monoclinic BaRhBi (space group C2/m) by r²SCAN+rVV10 → intensity reflection coefficient at 450 nm 37 %, intensity reflection coefficient at 550 nm 43 %, intensity reflection coefficient at 633 nm 49 %, intensity reflection coefficient at 650 nm 49 %
cubic Ra₂LuAmO₆ (space group Fm-3m) by DFT-r2SCAN → E_form -3.15 eV atom⁻¹
tetragonal Ba₃Sc₂O₆ (space group I4/mmm), electrons by HSE06 + spin-orbit coupling → thermoelectric power at room temperature and a carrier density of 1e+18 cm⁻³ -539 μV K⁻¹, thermoelectric power at room temperature and a carrier density of 1e+19 cm⁻³ -341 μV K⁻¹, thermoelectric power at room temperature and a carrier density of 1e+20 cm⁻³ -144 μV K⁻¹, thermoelectric power at room temperature and a carrier density of 1e+21 cm⁻³ -20 μV K⁻¹
orthorhombic Pt₅Au (space group Cmmm) by DFT-r2SCAN → mean density of states in a window of roughly ±0.2 eV centred on EF 1.287 states/eV per atom
C6At6 (space group P21/c) by r²SCAN+D3(BJ) → mean atomic volume 26.8 A^3/atom
rhombohedral Mg₃VBr₈ (space group R-3m) by r²SCAN+U+rVV10 → energy above the convex hull 0.0 meV per atom, density 4.00 g/cm^3
monoclinic Pb₃Zn₂S₂Te₃ (space group Cm) by DFT-r2SCAN → electron effective mass 0.57 m_0
arsenopyrite-type FeAsSe by DFT-HSE06 → E_form -0.04 eV atom⁻¹